First-principles data

| formula | symmetry | case | method | remark | result | lab value |
|---|---|---|---|---|---|---|
| YMgIr₄ | F4̄3m | - | r²SCAN | - | unscreened plasma energy of free electrons 3.50 eV; lowest plasmon 9.85 eV; plasmonic quality −ε1/ε2 at 633 nm 0.28; sunlight absorbed by an opaque piece 32 %; daylight through a 10 nm film 10 %; mean interband ε2 from 800 to 2500 nm 61 | - |
| NbCuZnAl | Pmmm | - | r²SCAN | - | quadrupole coupling size (Cu) 25.5 MHz; highest NQR line (Cu) 12.9 MHz; field gradient Vzz (Zn) 5.66 ×10²¹ V/m²; field gradient's asymmetry (Zn) 0.00; quadrupole coupling size (Zn) 16.7 MHz; highest NQR line (Zn) 5.01 MHz | - |
| InGa₃O₆ | Cm | - | r²SCAN | - | mean on site force constant (In) 283 N/m; mean on site force constant (Ga) 322 N/m; mean on site force constant (O) 240 N/m | - |
| Sc₄TeSe₃ | Pmmm | - | r²SCAN | - | colour CIELAB (L*) 63; colour CIELAB (a*) 21; colour CIELAB (b*) 39; colour CIELAB (C*) 44 | - |
| MgHgS₂ | Cm | (3 1 3̄)-oriented surface, terminated by MgHgS₂ over MgHgS₂, from the bulk band edges | HSE | - | surface ionization energy 6.5 eV | - |
| chalcopyrite CuGaSe₂ | - | uniaxial strain ε = -0.8% along [100] | HSE | - | lowest optical phonon at the zone centre (negative if imaginary) 63.89 cm⁻¹ | - |
| RbCuZrTe₃ | Cmcm | - | HSE | - | calculated least direct gap 0.24 eV | - |
| Nd₂Al₃Ge₄ | Cmce | - | r²SCAN | - | resistivity times mean free path along worst axis 56.6 ×10⁻¹⁶ Ω m² | - |
| Rb₂NaRhF₆ | Fm3̄m | - | r²SCAN | - | shear modulus 27.8 GPa; Young's modulus 70.1 GPa; Poisson ratio 0.26; density 4.50 g/cm³; hydrostatic bulk modulus 49.1 GPa; universal anisotropy index 0.23 | density = 4.42 g/cm³ (elpasolite, powder) |
| Sc2Zr3C5 | R-3m | dilute Cu solute | r²SCAN | - | heat of solution of Cu 0.97 eV; heat of solution of Cu at saturation 1.00 eV; change of volume by one atom of Cu 10.2 Å³; excess of the heat at saturation over that from the element 0.02 eV | - |
| FeRh₃Ga₄ | Im3̄m | - | GGA-PBEsol | - | bulk modulus 211 GPa | - |
| Bi2MgTiO6 | P4mm | - | r²SCAN | - | formation energy -2.2 eV/atom | - |
| AuGeTe | P21/c | - | r²SCAN+rVV10 | - | electrons per atom (filled shells, Te 5s) 1.8; band centre from the Fermi level (filled shells, Te 5s) -11.96 eV; electrons per atom (filled shells, Te 5p) 4.2; band centre from the Fermi level (filled shells, Te 5p) -3.71 eV | - |
| Ba₅Al | P4/mmm | - | r²SCAN | - | elastic constant (C11) 21.8 GPa; elastic constant (C12) 6.2 GPa; elastic constant (C13) 6.0 GPa; elastic constant (C33) 21.0 GPa; elastic constant (C44) 7.7 GPa; elastic constant (C66) 6.2 GPa | - |
| amorphous Si58Al42 oxynitride with 24% N | - | - | r²SCAN+rVV10 | a learned potential made the glass | density 2.816 g/cm³; Young's modulus 140 GPa; mean coordination of the cations 4.15; mean bond length 1.733 Å; formation energy -2.52 eV/atom | - |
| IrSe₂F | R3m | evaluated at temperature T = 300 K | r²SCAN+rVV10 | - | median speed (heat carriers along the best direction) 2.3 km/s; median lifetime (heat carriers along the best direction) 20 ps | - |